Computed values

- Rb5InPb8 (space group R-3m), holes: HSE06+SOC Seebeck coefficient at 900 K and a carrier concentration of 1e+19 cm⁻³ 122 uV/K, Seebeck coefficient at 900 K and a carrier concentration of 1e+20 cm⁻³ 272 uV/K, Seebeck coefficient at 900 K and a carrier concentration of 1e+21 cm⁻³ 81 uV/K